Simulation summary

1. HfTiIr6 (P4/mmm): r²SCAN ε″ (interband, 3 eV) 25, ε″ (interband, 5 eV) 12
2. Ca2Ni2Si (Fdd2): r²SCAN ε″ (interband, 0.5 eV) 70, ε″ (interband, 0.75 eV) 53, ε″ (interband, 1 eV) 29, ε″ (interband, 1.25 eV) 21, ε″ (interband, 1.5 eV) 18, ε″ (interband, 2 eV) 14
3. LaRuGe (P4/nmm): r²SCAN ε″ (interband, 3 eV) 14, ε″ (interband, 5 eV) 10
4. V₂Mo₆Cr (P-3m1): r²SCAN ε″ (interband, 0.5 eV) 62, ε″ (interband, 0.75 eV) 43, ε″ (interband, 1 eV) 51, ε″ (interband, 1.25 eV) 46, ε″ (interband, 1.5 eV) 37, ε″ (interband, 2 eV) 30
5. LaAu₄Si₂ (Cmmm): r²SCAN ε″ (interband, 0.5 eV) 44, ε″ (interband, 0.75 eV) 39, ε″ (interband, 1 eV) 28, ε″ (interband, 1.25 eV) 27, ε″ (interband, 1.5 eV) 19, ε″ (interband, 2 eV) 15
6. Y₆Ge₂PS₃ (C2/m): r²SCAN ε″ (interband, 0.5 eV) 2.0, ε″ (interband, 0.75 eV) 3.3, ε″ (interband, 1 eV) 6.1, ε″ (interband, 1.25 eV) 8.4, ε″ (interband, 1.5 eV) 9.8, ε″ (interband, 2 eV) 8.7
7. La6Ir2TeSe3 (C2/m): r2SCAN+rVV10 ε″ (interband, 0.5 eV) 36, ε″ (interband, 0.75 eV) 27, ε″ (interband, 1 eV) 13, ε″ (interband, 1.25 eV) 7.5, ε″ (interband, 1.5 eV) 4.9, ε″ (interband, 2 eV) 3.1
8. Y₃Ni₂Si₃ (Cmcm): r²SCAN ε″ (interband, 3 eV) 13, ε″ (interband, 5 eV) 9.2
9. Sr₂SnN (Cmcm): r2SCAN+rVV10 ε″ (interband, 3 eV) 8.6, ε″ (interband, 5 eV) 5.4
10. Gd₂AgHg (Fm-3m): r²SCAN ε″ (interband, 0.5 eV) 53, ε″ (interband, 0.75 eV) 40, ε″ (interband, 1 eV) 34, ε″ (interband, 1.25 eV) 23, ε″ (interband, 1.5 eV) 15, ε″ (interband, 2 eV) 13
11. Zr₃RhN (Cmcm): r²SCAN ε″ (interband, 0.5 eV) 58, ε″ (interband, 0.75 eV) 42, ε″ (interband, 1 eV) 33, ε″ (interband, 1.25 eV) 33, ε″ (interband, 1.5 eV) 28, ε″ (interband, 2 eV) 18
12. La₉Ru₄In₅ (I4/mmm): r²SCAN ε″ (interband, 0.5 eV) 40, ε″ (interband, 0.75 eV) 38, ε″ (interband, 1 eV) 29, ε″ (interband, 1.25 eV) 24, ε″ (interband, 1.5 eV) 20, ε″ (interband, 2 eV) 20
13. TiV₃C₂As₂ (P3m1): r²SCAN ε″ (interband, 3 eV) 11, ε″ (interband, 5 eV) 14
14. Y₃Pt₇Ge₂ (Cmmm): r²SCAN ε″ (interband, 3 eV) 16, ε″ (interband, 5 eV) 8.1
15. ordered Cu₃In₀.₂Al₀.₈ (P4/mmm): r²SCAN ε″ (interband, 3 eV) 12, ε″ (interband, 5 eV) 6.5
16. YScSbTe (R3m): r2SCAN+rVV10 ε″ (interband, 3 eV) 9.9, ε″ (interband, 5 eV) 8.0